Computed values

compound & space group & functional & result \\
\hline
orthorhombic Sc$_2$Ni$_2$Ge & Immm & DFT (r2SCAN) & E$_{hull}$ 47 meV/atom; cohesive energy per atom 4.91 eV atom⁻¹; DOS at the Fermi level 0.70 per eV per atom; bare Sommerfeld coefficient 8.25 mJ/(mol K²); crystallographic density D$_x$ 5.94 g/cm^3 \\
Ba3GaS4Br & Pnma & r²SCAN+rVV10 & phonon entropy at 50 K 53.1 J/(mol K); phonon entropy at 100 K 139.5 J/(mol K); phonon entropy at 200 K 263.7 J/(mol K); phonon entropy at 298 K 345.6 J/(mol K); phonon entropy at 600 K 497.7 J/(mol K); phonon entropy at 1000 K 611.1 J/(mol K) \\